## silver tetrabromomercurate(II) (I-4)
PBEsol0 results
cell volume: 430.7 Å³
number of atoms in the cell: 14
volume per atom: 30.76 Å³

## VMgCaF6 (P-31c)
r²SCAN+U results
unit cell volume (18 atoms): 234.0 Å³

## Fe3Zr8Ge (P422)
PET-OMat-S (machine-learned potential) results
remark: doubtful: it relaxed to a cell whose proportions differ from the given one's by over 8%
conventional cell volume: 230.2 Å³
number of atoms in the cell: 12
volume per atom: 19.18 Å³

## CuTa4Ge (P4/mcc)
r²SCAN results
unit cell volume: 196.0 Å³
number of formula units Z: 2
volume per atom: 16.33 Å³

## LiRh2Ga (Fm-3m)
r²SCAN results
unit cell volume (Z = 4): 204.5 Å³

## Co2Pd (P-3m1)
EAM (force field) results
cell volume V: 37.85 Å³
number of atoms in the cell: 3
volume per atom: 12.62 Å³

## jadarite (LiNaHSiB3O8)
revPBE results
unit cell volume (Z = 4): 641.4 Å³

## MgNb (R-3m)
r²SCAN results
cell volume V (hexagonal axes): 115.0 Å³
number of formula units Z: 3

## Zn2Cd3S3Te2 (I-4m2)
r²SCAN results
cell volume V (20 atoms): 531.1 Å³
volume per atom: 26.56 Å³

## MoSc2N (P21/m)
r²SCAN results
unit cell volume (32 atoms): 493.1 Å³

## Re7V (P4/mmm)
HSE12 results
cell volume V (Z = 1): 115.0 Å³

## SnZr2 (I4/mmm)
GGA-PBEsol results
unit cell volume (6 atoms): 130.5 Å³
volume per atom: 21.75 Å³

## AlTiPt2 (P63/mmc)
r²SCAN results
cell volume V (Z = 2): 127.1 Å³

## Zr4HfVN6 (C2/m)
r²SCAN results
volume of the conventional unit cell (Z = 2): 312.2 Å³

## CoSr3C3N3 (P63/m)
SevenNet-l3i5 (machine-learned potential) results
cell volume V (Z = 2): 360.5 Å³

## cubic BAs (F-43m)
RPBE+D3 results
volume of the conventional unit cell (8 atoms): 110.9 Å³

## YCd (Pm-3m)
DFT-LDA results
conventional cell volume: 48.06 Å³
number of formula units Z: 1

## ZrRb2SF4 (Immm)
r²SCAN+rVV10 results
cell volume V (Z = 2): 336.2 Å³

## AlIn2As3 (P3m1)
PET-OMAD-S (machine-learned potential) results
volume of the unit cell (6 atoms): 158.3 Å³

## NbW2Ta (F-43m)
PET-OMAD-S (machine-learned potential) results
volume of the conventional unit cell: 264.1 Å³
number of formula units Z: 4
volume per atom: 16.51 Å³

## LuKTe2 (P63/mmc)
r²SCAN+rVV10 results
unit-cell volume (8 atoms): 270.4 Å³
volume per atom: 33.80 Å³

## Sn3HfO8 (C2/m)
GGA-PBEsol results
volume of the conventional unit cell: 294.4 Å³
number of formula units Z: 2
volume per atom: 12.27 Å³

## BaAgTiNbO6 (F-43m)
HSE results
unit cell volume (Z = 4): 497.6 Å³

## La4Ru2Sn (Cc)
r²SCAN results
unit cell volume (Z = 4): 794.1 Å³

## Mg2Ba3 (P-3m1)
AM05 results
cell volume V: 236.0 Å³
number of atoms in the cell: 5

## aluminium monoxycarbide (P-6m2)
SevenNet-l3i5 (machine-learned potential) results
unit-cell volume: 42.73 Å³
number of atoms in the cell: 4
volume per atom: 10.68 Å³

## platinum trifluoride (P321)
GGA-PBEsol results
cell volume V (Z = 3): 188.4 Å³

## HgCdTe2 (P-4m2)
r²SCAN results
unit cell volume: 141.6 Å³
number of formula units Z: 1
volume per atom: 35.41 Å³

## Ti2CN (Pmm2)
GGA-PBEsol results
cell volume V (12 atoms): 115.5 Å³
volume per atom: 9.624 Å³

## holmium monobismuthide (Fm-3m)
r²SCAN results
cell volume (Z = 4): 247.0 Å³

## Hg3PbTe4 (Amm2)
MS1 results
volume of the conventional unit cell (16 atoms): 603.4 Å³

## Cu8Rh (I4/mmm)
GGA-PBEsol results
volume of the unit cell (Z = 2): 209.0 Å³